Hf2ON2 in Ibca, #73 / r2SCAN meta-GGA / unit cell volume: 1014 Å³ / number of atoms in the cell: 80
ceria (CeO2) in Fm-3m / DFT-LDA / volume of the unit cell: 154.2 Å³ / number of formula units Z: 4 / volume per atom: 12.85 Å³